Calculated properties

Q: What does DFT-r2SCAN give for BaSr2Au9 (R-3m)?
A: The reflectance at 450 nm is 47 %, the reflectance at 550 nm is 60 %, the reflectance at 633 nm is 71 % and the reflectance at 650 nm is 72 %.

Q: What does DFT-r2SCAN give for CoPdRhS4 (Imma)?
A: The reflectance at 450 nm is 47 %, the reflectance at 550 nm is 45 %, the reflectance at 633 nm is 44 % and the reflectance at 650 nm is 45 %.

Q: What does r²SCAN+rVV10 give for YAg2SnCl8 (P2/m)?
A: The reflectance at 450 nm is 11 %, the reflectance at 550 nm is 9 %, the reflectance at 633 nm is 8 % and the reflectance at 650 nm is 7 %.

Task: estimate the r²SCAN+rVV10 result for Ca10Bi4O3 (I4/mmm).
Answer: reflectance at 450 nm 32 %, reflectance at 550 nm 25 %, reflectance at 633 nm 17 % and reflectance at 650 nm 15 %

Q: What does DFT-r2SCAN give for TiNb3C4 (Cmmm)?
A: The reflectance at 450 nm is 35 %, the reflectance at 550 nm is 35 %, the reflectance at 633 nm is 39 % and the reflectance at 650 nm is 40 %.

Q: What does DFT-r2SCAN give for Ta3Ag (Cmmm)?
A: The reflectance at 450 nm is 50 %, the reflectance at 550 nm is 58 %, the reflectance at 633 nm is 67 % and the reflectance at 650 nm is 68 %.

Q: What does DFT-r2SCAN give for ZnZr4S8 (R-3m)?
A: The reflectance at 450 nm is 39 %, the reflectance at 550 nm is 30 %, the reflectance at 633 nm is 22 % and the reflectance at 650 nm is 22 %.

Task: estimate the DFT-r2SCAN result for BaYAu (P4/nmm).
Answer: reflectance at 450 nm 48 %, reflectance at 550 nm 45 %, reflectance at 633 nm 50 % and reflectance at 650 nm 53 %

Q: What does DFT-r2SCAN give for Mg4Rh2PdAu (R-3m)?
A: The reflectance at 450 nm is 48 %, the reflectance at 550 nm is 58 %, the reflectance at 633 nm is 62 % and the reflectance at 650 nm is 62 %.

Q: What does DFT-r2SCAN give for Sr3Pt2Sn4 (C2/m)?
A: The reflectance at 450 nm is 50 %, the reflectance at 550 nm is 57 %, the reflectance at 633 nm is 57 % and the reflectance at 650 nm is 56 %.

Task: estimate the DFT-r2SCAN result for ordered Ta0.5Nb0.5Au (Cmm2).
Answer: reflectance at 450 nm 55 %, reflectance at 550 nm 58 %, reflectance at 633 nm 57 % and reflectance at 650 nm 58 %

Task: estimate the DFT-r2SCAN result for ordered Ga0.6Al0.4 (Fdd2).
Answer: reflectance at 450 nm 90 %, reflectance at 550 nm 90 %, reflectance at 633 nm 90 % and reflectance at 650 nm 90 %

Q: What does r²SCAN+rVV10 give for Pd3VSe4 (P-43m)?
A: The reflectance at 450 nm is 35 %, the reflectance at 550 nm is 25 %, the reflectance at 633 nm is 38 % and the reflectance at 650 nm is 38 %.

Q: What does DFT-r2SCAN give for skutterudite RhAs3?
A: The reflectance at 450 nm is 53 %, the reflectance at 550 nm is 49 %, the reflectance at 633 nm is 49 % and the reflectance at 650 nm is 48 %.

Q: What does DFT-r2SCAN give for Sr2AgAu (Amm2)?
A: The reflectance at 450 nm is 52 %, the reflectance at 550 nm is 50 %, the reflectance at 633 nm is 57 % and the reflectance at 650 nm is 56 %.

Task: estimate the DFT-r2SCAN result for Sc2PdIn (P4/mmm).
Answer: reflectance at 450 nm 36 %, reflectance at 550 nm 41 %, reflectance at 633 nm 44 % and reflectance at 650 nm 45 %

Q: What does DFT-r2SCAN give for La2Pd3PtGe4 (P-4m2)?
A: The reflectance at 450 nm is 40 %, the reflectance at 550 nm is 48 %, the reflectance at 633 nm is 51 % and the reflectance at 650 nm is 53 %.

Q: What does DFT-r2SCAN give for omega-Nb?
A: The reflectance at 450 nm is 61 %, the reflectance at 550 nm is 66 %, the reflectance at 633 nm is 67 % and the reflectance at 650 nm is 67 %.

Task: estimate the DFT-r2SCAN result for HfGa (I4_1/amd).
Answer: reflectance at 450 nm 41 %, reflectance at 550 nm 41 %, reflectance at 633 nm 49 % and reflectance at 650 nm 49 %

Q: What does DFT-r2SCAN give for Sc2AgIn5 (Pbam)?
A: The reflectance at 450 nm is 57 %, the reflectance at 550 nm is 67 %, the reflectance at 633 nm is 69 % and the reflectance at 650 nm is 69 %.

Q: What does DFT-r2SCAN give for BaNi3Cu2 (P6/mmm)?
A: The reflectance at 450 nm is 52 %, the reflectance at 550 nm is 56 %, the reflectance at 633 nm is 58 % and the reflectance at 650 nm is 57 %.

Task: estimate the DFT-r2SCAN result for Ta2MoB2 (P4/mbm).
Answer: reflectance at 450 nm 51 %, reflectance at 550 nm 50 %, reflectance at 633 nm 55 % and reflectance at 650 nm 56 %

Q: What does DFT-r2SCAN give for Ni2PtSn6 (P-31m)?
A: The reflectance at 450 nm is 65 %, the reflectance at 550 nm is 65 %, the reflectance at 633 nm is 64 % and the reflectance at 650 nm is 65 %.

Q: What does DFT-r2SCAN give for Ta4BC (P2/m)?
A: The reflectance at 450 nm is 49 %, the reflectance at 550 nm is 49 %, the reflectance at 633 nm is 50 % and the reflectance at 650 nm is 50 %.